Calculated properties

With r²SCAN+rVV10, we obtain for the intermetallic LiSn3(111) surface (space group I4/mmm, tetragonal) a workfunction of 4.02 eV.

With r2SCAN meta-GGA, we obtain for ordered Ba1.5Sr0.5Pt (space group P-3m1, trigonal) a density ρ of 5.55 g/cm3, a formation energy with respect to competing phases of 10 meV/atom, a cohesive energy per atom of 3.92 eV atom⁻¹ and a density of states at the Fermi level of 0.46 per eV per atom.

Calculations on intermetallic LiReIr2 (space group P-6m2, hexagonal) with DFT (PBE) yield a net magnetic moment μ of 0.00 μB/atom.

With DFT (PBEsol), we obtain for Sr3Ga3Si2GeH3 (space group R3, rhombohedral) a density ρ of 4.577 g/cm3, a length of lattice vector a of 7.216 Å, a c of 14.57 Å, a Ge–neighbour distance averaged over the 3 closest atoms of 2.493 Å and a Si–neighbour distance averaged over the 3 closest atoms of 2.447 Å.

With DFT (PBE), we obtain for vanadium-site Mo (Mo(V)) in vanadium oxide VO (space group R-3m, rhombohedral) (on 1 of 16 sublattice sites) a substitution energy E_sub of 2.76 eV.

Calculations on KY(CO3)2 (space group C2/c, monoclinic) with r2SCAN meta-GGA yield a volume per atom of 13.4 Å^3/atom.

Calculations on hexagonal Laves phase MoBe2 with r2SCAN meta-GGA yield a volume per atom of 10.4 Å^3/atom.

Calculations on intermetallic LaNiSn (space group Pnma, orthorhombic) with r2SCAN meta-GGA yield a density ρ of 7.81 g/cm3, a cohesive energy per atom of 4.60 eV atom⁻¹ and a density of states at the Fermi level of 0.68 per eV per atom.

Calculations on the hafnium nickel germanide HfNiGe (space group F-43m, cubic) with DFT (PBEsol) yield a bulk modulus K of 159 GPa.

With r2SCAN meta-GGA, we obtain for the potassium zinc scandium telluride KZn2ScTe4 (space group C2/m, monoclinic) a net magnetic moment μ of 0.00 μB/atom.

With r2SCAN meta-GGA, we obtain for intermetallic YIr5 (space group P6/mmm, hexagonal) a density ρ of 16.91 g/cm3, a formation energy with respect to competing phases of 135 meV/atom, a cohesive energy per atom of 6.92 eV atom⁻¹ and a density of states at the Fermi level of 1.20 per eV per atom.

Calculations on Tl2NiMnO6 (space group P21/m) with r²SCAN+U yield a CBM effective mass of 0.32 mₑ.

With DFT (PBE), we obtain for intermetallic SrGa4 (space group I4/mmm, tetragonal) a mean density of states in a window of roughly ±0.2 eV centred on EF of 0.225 states/eV per atom.

Calculations on SmCd3 (space group P63/mmc) with r2SCAN meta-GGA yield a density ρ of 8.31 g/cm3, a formation energy with respect to competing phases of 63 meV/atom and a density of states at the Fermi level of 0.83 per eV per atom.

With WC, we obtain for ordered Mg0.5Cd0.5Se (space group P-4m2, tetragonal) a theoretical energy band gap of 1.39 eV.

Calculations on GaBP2 (space group P3m1, trigonal) with DFT-LDA yield a volume per atom of 15.3 Å^3/atom.